{"formula": "HfPd", "sg": "P4/nmm", "xc": "HISS", "unit cell volume (4 atoms) [Å³]": 73.22}
{"formula": "Sc2SiTe5", "sg": "P-31m", "xc": "r2SCAN+rVV10", "conventional cell volume [Å³]": 1459, "number of formula units Z": 6}